Simulation summary

[GGA-PBEsol] CaF2-type cobalt disilicide, under uniaxial strain of +1% in the [110] direction: minimum optical phonon frequency ω_min at the Γ point (imaginary modes negative) = 331.1 cm-1, electron-phonon coupling strength λ = 0.382, electron mean free path at room temperature = 10.64 nm
[r²SCAN] trigonal BiMnRuO₆ (No. 149): maximum atomic magnetic moment μ_max = 2.44 μ_B, volume magnetization μ0M = 0.00 T, E(lowest non-FM order) − E(FM) = -93.5 meV per magnetic atom
[r²SCAN] Cs5AgCl4 (P4/mmm): volume = 37 Å3/atom
[the Bethe-Salpeter equation (on r²SCAN's bands)] brannerite-type magnesium metavanadate, gap: G0W0: BSE binding energy of the lowest singlet exciton = 0.944 eV, energy of the first bright exciton relative to the lowest singlet exciton = 0.000 meV, splitting between the lowest singlet and the first non-dark singlet = 0.000 meV, total oscillator strength per unit volume of the lowest-energy bright exciton = 0.29 per nm³, f_osc (first bright exciton, optimal polarization) = 0.9 per nm³, singlet–triplet energy gap ΔEST = 400.6 meV
[AM05] rhombohedral CaCN₂ (calcium cyanamide) (No. 166): formation energy per atom = -0.9 eV per atom [expt.: formation enthalpy = -85 kcal/mol (298 K)]
[HSEsol] tetragonal NaInSe₂ (No. 140): net magnetization = 0.0 Bohr magnetons per atom
[HSE] triclinic TlLu₆Sc₅O₁₈ (No. 1): formation energy per atom = -3.4 eV per atom
[r²SCAN] tetragonal GdReO₄I₂ (No. 119): net magnetization = 0.0 Bohr magnetons per atom
[DFT-LDA] HfSn3O8 (C2/m): formation energy per atom = -2.5 eV per atom
[r²SCAN] monoclinic NaCoFeO₃ (No. 9): mass density = 4.04 g/cm3, E_hull (compound itself excluded from the hull) = 50 meV/atom, atomization energy per atom = 4.71 eV per atom
[GGA-PBEsol] wurtzite zinc oxide (No. 186), (0001)-plane biaxial strain: +3.6%: B0 = 123 GPa [expt.: unstrained ZnO (P63mc): bulk modulus = 139.4 GPa (adiabatic)]
[GGA-PBE] ZrIrB (Pnma): mass density = 11.79 g/cm3, E_hull (compound itself excluded from the hull) = 165 meV/atom, atomization energy per atom = 7.35 eV per atom, density of states at the Fermi energy = 0.44 per eV per atom